At the DFT-r2SCAN level, a (103) slab of SmPd2Ga2 in I4/mmm (slab: large) shows a r2SCAN-calculated adsorption energy E_ads for CO of -1.22 eV.